First-principles data

- hexagonal BaTiO3 in P63/mmc, holes: r2SCAN+SOC thermoelectric power (TEP) at 300 K with doping of 1e+18 per cubic centimetre 613 μV/K, thermoelectric power (TEP) at 300 K with doping of 1e+19 per cubic centimetre 416 μV/K, thermoelectric power (TEP) at 300 K with doping of 1e+20 per cubic centimetre 224 μV/K, thermoelectric power (TEP) at 300 K with doping of 1e+21 per cubic centimetre 102 μV/K
- Cs2PbI3Br in I4mm: r2SCAN+rVV10 ΔEf -1.37 eV atom⁻¹
- Cu₃F₁₂Li₄Na in Im3̄: r2SCAN meta-GGA EFG Vzz (F) 11.8 ×10²¹ V/m², asymmetry parameter of the electric field gradient at F 0.20
- orthorhombic scandium aluminate (001) deposited on cubic lead sulfide (110): r2SCAN+rVV10 with HSE06 band edges valence band offset ΔEv (positive if lower in the substrate) -2.56 eV, conduction band offset ΔEc (positive if lower in the substrate) 3.53 eV
- CaGa₂Se₄ in I422, antisite calcium on the gallium sublattice: r2SCAN+rVV10 with HSE06 band edges ZPL energy for electron capture by the 0 charge state 1.37 eV, lattice relaxation energy for electron capture by the 0 charge state 0.48 eV, ⟨ħω⟩ (e⁻ capture, initial q = 0) 19 meV, lower-bound Huang-Rhys factor for capture of an electron by the defect with charge 0 25.8, classical electron capture barrier for charge state 0 0.41 eV, PL band maximum ħω_max for radiative capture of a CBM electron in charge state 0 0.89 eV
- chalcopyrite AsGa₂P: r2SCAN meta-GGA elastic tensor component C11 130 GPa, elastic tensor component C12 55.0 GPa, elastic tensor component C13 55.2 GPa, elastic tensor component C33 129 GPa, elastic tensor component C44 66.8 GPa, elastic tensor component C66 66.4 GPa
- Ni₃P₂Se₈ in P3̄m1, temperature: 600 K: r2SCAN+rVV10 phonon thermal conductivity 0.90 W/(m·K), isotope-pure lattice thermal conductivity (LTC) 0.91 W/(m·K), κph with boundary scattering for 100 nm grains 0.74 W/(m·K), lattice contribution to the thermal diffusivity 0.53 mm²/s, CV 1.71 MJ/(m³ K), heat-capacity-weighted anharmonic linewidth (% of frequency) 3.6
- MgMn₂O₄ in P2₁: r2SCAN+U shifted to the HSE06 gap direct absorption onset at α = 1 μm⁻¹ 2.86 eV, calculated E_onset − Eg 0.10 eV, direct absorption onset at α = 10 μm⁻¹ 3.11 eV, direct-transition absorption coefficient α(589 nm) 0.00 per μm, photovoltaic efficiency limit of a 0.5 μm film from direct optical transitions 6.1 %
- O₃W₂ in P6₃/mmc: HSE06+D3(BJ) lowest Γ-point phonon frequency excluding acoustic modes (imaginary reported as negative) -400.8 cm⁻¹
- AlGa₃Sb₄ in P4̄3m: r2SCAN and r2SCAN+rVV10 max. EO coefficient rij 4.64 pm/V, max. electro-optic FOM (n³r) 234 pm/V, max. EO figure of merit n³r/εr (εr parallel to the field) 15.8 pm/V, index of refraction 3.694
- CoLi₂O₃ in Fddd: r2SCAN+U maximum magnetic moment on an individual atom 0.94 Bohr magnetons, spontaneous magnetization 0.00 T, energy by which FM order is favored over the best competing order -5 meV per magnetic atom
- CaGeRu₂Si in I4mm: r2SCAN meta-GGA intensity reflection coefficient at 450 nm 39 %, intensity reflection coefficient at 550 nm 46 %, intensity reflection coefficient at 633 nm 45 %, intensity reflection coefficient at 650 nm 46 %
- B₁₀CdLa₂O₁₉ in C2: r2SCAN meta-GGA number of electrons in occupied 2p states per B atom 1.1, occupied B 2p band center relative to the valence band maximum -5.19 eV, number of electrons in occupied 2p states per O atom 4.9, occupied O 2p band center relative to the valence band maximum -3.01 eV
- cubic ScRh₃(111)/hexagonal zirconium(0001) junction: r2SCAN+rVV10 work of interfacial separation 4.91 J m⁻², minimum atom–atom distance between film and substrate 2.63 Å, contact potential across the interface -0.0869 eV
- GeSiSn in C2/m: r2SCAN meta-GGA shortest Sn nearest-neighbour distance 2.606 Å, longest center-to-vertex distance in the Sn coordination polyhedron 2.818 Å
- Cu10Fe2Sc11ZrO25N in Pm: r2SCAN+U energy of the FM state above the lowest magnetic order (collinear or noncollinear) 340 meV per magnetic atom
- Ag₂In₂SeTe₃ in C2: HSE06+SOC electrical conductivity per relaxation time σ/τ of the undoped material in its most conductive direction at 600 K 0.0014 ×10¹⁸ per Ω m s, electrical conductivity per relaxation time σ/τ of the undoped material in its most conductive direction at 900 K 0.033 ×10¹⁸ per Ω m s, second-largest eigenvalue of the σ/τ tensor at zero doping and 600 K 0.0012 ×10¹⁸ per Ω m s, second-largest eigenvalue of the σ/τ tensor at zero doping and 900 K 0.029 ×10¹⁸ per Ω m s, undoped conductivity-to-relaxation-time ratio in the third most conductive principal direction at 600 K 0.0012 ×10¹⁸ per Ω m s, undoped conductivity-to-relaxation-time ratio in the third most conductive principal direction at 900 K 0.029 ×10¹⁸ per Ω m s
- Al₄Ba₄Ge₃Si in P6̄m2, spin-orbit: if heavy: anisotropic Eliashberg theory in r2SCAN anisotropic Eliashberg Tc with the r2SCAN functional (incl. SOC correction, if any) 9.4 K
- CuGeSi₂Sr₂ in Fmmm: r2SCAN meta-GGA modulus of elasticity in shear 51.4 GPa, Young's modulus 122 GPa, Poisson ratio (ν) 0.18, volumetric mass density 4.42 g/cm^3, inverse volume compressibility 62.0 GPa, elastic anisotropy index Aᵁ 0.40
- Al₈Mo₂W in C2/m: r2SCAN meta-GGA solar absorptance of an opaque sample 51 %, daylight transmittance of a 10 nm film 18 %, spectral width of the hyperbolic regime 0.00 eV, interband ε2 averaged over 800–2500 nm 8.9
- Ag₂HgSe₂ in C2/m: r2SCAN+rVV10 volumetric mass density 7.77 g/cm^3, energy above the convex hull of competing phases 28 meV/atom, E_coh 2.65 eV atom⁻¹
- a-Ge₀.₃Te₀.₂₈Se₀.₄₂: r2SCAN+rVV10 (remark: a learned potential made the glass) harmonic heat capacity at 500 K 0.270 kJ/(kg K), harmonic heat capacity at 600 K 0.272 kJ/(kg K)
- MgS₃Sc₂ in Pnma: r2SCAN meta-GGA interband ε2 at 3 eV 0.56, interband ε2 at 5 eV 6.6
- Lu2AlCr6N9 in R-3: HSE06 hybrid DFT magnetization M 0.00 μ_B/atom
- La₂S₂Se in P3̄m1: r2SCAN+rVV10 modulus of elasticity in shear 24.1 GPa, Young's modulus 64.1 GPa, Poisson ratio (ν) 0.33, volumetric mass density 5.03 g/cm^3, inverse volume compressibility 60.4 GPa, elastic anisotropy index Aᵁ 1.3
- S₃SeSnTi in Cm, freestanding sheet, N = 2 layers: rVV10 cleavage energy Ecl 0.37 J m⁻²
- Ni31Si12 in P321: r2SCAN meta-GGA DOS(EF) 0.57 per eV per atom
- cubic calcium sulfide (100)/tetragonal zirconia(001) junction: r2SCAN+rVV10 work of interfacial separation 0.55 J m⁻², minimum atom–atom distance between film and substrate 2.50 Å, interface dipole (ID) -0.56 eV
- Ga₅Ni₂Ti in I4/mmm: r2SCAN meta-GGA EFG Vzz (Ti) -0.96 ×10²¹ V/m², asymmetry parameter of the electric field gradient at Ti 0.00, magnitude of the Ti quadrupole coupling constant 5.74 MHz, highest NQR transition frequency for Ti 1.23 MHz, EFG Vzz (Ni) 0.57 ×10²¹ V/m², asymmetry parameter of the electric field gradient at Ni 0.00
- MgO₁₀P₂V₂ in P2₁/c: r2SCAN+U modulus of elasticity in shear 60.0 GPa, Young's modulus 151 GPa, Poisson ratio (ν) 0.26, volumetric mass density 3.39 g/cm^3, inverse volume compressibility 98.8 GPa, elastic anisotropy index Aᵁ 0.60
- a-Ge–Si–Se (50 at.% Ge, 20 at.% Si and 30 at.% Se): r2SCAN+rVV10 (remark: a learned potential made the glass; this method failed its lab check; its conductivities tend to be low) Allen-Feldman thermal conductivity at 600 K 0.267 W/(m·K)
- orthorhombic CsS(011)/orthorhombic strontium yttrium oxide (100) junction: r2SCAN+rVV10 work of interfacial separation 0.481 J m⁻², minimum atom–atom distance between film and substrate 2.92 Å, interface dipole (ID) -0.255 eV